r2SCAN predicts that MgSr4SiTe2Se in No. 194 has a cell volume V (Z = 2) of 586.1 Å³ and a volume per atom of 32.56 Å³. r2SCAN gives YAu$_{2}$SnAl in P4/nmm, no. 129 a unit cell volume of 212.7 Å³, a number of atoms in the cell of 10 and a volume per atom of 21.27 Å³. PET-OMAD-S (machine-learned potential) predicts that KCdSbBr$_{3}$Cl$_{3}$ in P1, no. 1 has a conventional cell volume (9 atoms) of 292.3 Å³. PBEsol gives Ba$_{2}$Au$_{3}$Sn$_{4}$As in P$\bar{4}$m2, no. 115 a cell volume of 258.9 Å³ and a number of formula units Z of 1. r2SCAN predicts that PdGaF6 in P-1 has a unit cell volume of 96.40 Å³ and a number of atoms in the cell of 8. r2SCAN predicts that Hf4IrNi3 in R-3m has a cell volume (hexagonal axes, 24 atoms) of 389.4 Å³. SevenNet-0 (machine-learned potential) gives YCrO$_{4}$ in I4$_{1}$/a, no. 88 a unit cell volume (Z = 4) of 291.9 Å³. r2SCAN predicts that W2CO2 in R-3m has a unit cell volume (hexagonal axes) of 169.9 Å³ and a number of atoms in the cell of 15. r²SCAN+rVV10 gives ReAg$_{2}$Cl$_{6}$ in R$\bar{3}$, no. 148 (remark: not the ground state) a unit-cell volume (hexagonal axes, 27 atoms) of 608.8 Å³. r²SCAN+SOC predicts that Hf2Zr2NbN5 in R-3m has a unit cell volume (hexagonal axes, 30 atoms) of 348.5 Å³. r2SCAN predicts that Zr$_{3}$Co$_{4}$Si$_{4}$ in Immm, no. 71 has a unit cell volume of 306.7 Å³ and a number of atoms in the cell of 22. r²SCAN+D3(BJ) gives C30H36Br2N2O4 in P-1 (remark: doubtful: the cell isn't fully relaxed) a cell volume (74 atoms) of 682.3 Å³ and a volume per atom of 9.220 Å³. SCAN+rVV10 gives LaHgAsO in P4/nmm a conventional cell volume of 162.4 Å³, a number of atoms in the cell of 8 and a volume per atom of 20.29 Å³. r²SCAN+D3(BJ) gives PtF2Br2 in Cmmm a volume of the conventional unit cell of 190.2 Å³ and a number of atoms in the cell of 10. MS2 predicts that SrMgAg$_{2}$ in P6$_{3}$/mmc, no. 194 has a cell volume V (8 atoms) of 205.5 Å³ and a volume per atom of 25.69 Å³. r2SCAN gives Sr$_{4}$Pt$_{2}$Cu in R$\bar{3}$m, no. 166 a volume of the conventional unit cell (hexagonal axes, Z = 3) of 597.7 Å³. r²SCAN+U predicts that spinel HgCr$_{2}$O$_{4}$ has a conventional cell volume (Z = 8) of 658.0 Å³. PBE gives Ta$_{2}$Ti$_{2}$CN in Pm, no. 6 a volume of the conventional unit cell (6 atoms) of 79.31 Å³. PBEsol predicts that Sr-åkermanite (Sr$_{2}$MgSi$_{2}$O$_{7}$) has a unit cell volume (24 atoms) of 330.6 Å³. r2SCAN gives Ba$_{8}$In$_{2}$Bi in C2/m, no. 12 a volume of the conventional unit cell of 1063 Å³, a number of atoms in the cell of 22 and a volume per atom of 48.32 Å³. PET-OMat-S (machine-learned potential) predicts that VWO$_{5}$ in C2/c, no. 15 has a unit cell volume (Z = 4) of 433.8 Å³. r2SCAN predicts that SrPd$_{3}$Ag$_{2}$ in P6/mmm, no. 191 has a conventional cell volume (6 atoms) of 117.7 Å³. r2SCAN gives Zr$_{4}$AlSi in I422, no. 97 a conventional cell volume of 242.0 Å³ and a number of formula units Z of 2. optB88-vdW predicts that Nb$_{3}$AsP$_{2}$ in C2, no. 5 has a unit-cell volume (24 atoms) of 405.6 Å³. HSE06 gives NdIr2 in Fd-3m a cell volume (Z = 8) of 442.3 Å³ and a volume per atom of 18.43 Å³. optB88-vdW gives Sc$_{3}$SnN$_{2}$ in P6$_{3}$/mmc, no. 194 a unit cell volume (12 atoms) of 180.6 Å³. r2SCAN predicts that half-Heusler LiAlSi has a conventional cell volume (Z = 4) of 206.4 Å³ and a volume per atom of 17.20 Å³. HSE06 gives ordered Cd$_{0.5}$Zn$_{0.5}$S in Pna2$_{1}$, no. 33 a unit cell volume of 361.2 Å³ and a number of atoms in the cell of 16. N12 gives CsPbBr$_{3}$ in Cmcm, no. 63 a volume of the unit cell of 788.9 Å³, a number of atoms in the cell of 20 and a volume per atom of 39.45 Å³. r2SCAN gives Cs5AgO2Te in P4/mmm a cell volume of 355.2 Å³, a number of formula units Z of 1 and a volume per atom of 39.47 Å³. r2SCAN gives CrCo in Pnma, no. 62 a unit cell volume (Z = 4) of 84.32 Å³ and a volume per atom of 10.54 Å³. r2SCAN predicts that K2MgTe2 in Ibam has a unit cell volume of 756.9 Å³ and a number of atoms in the cell of 20.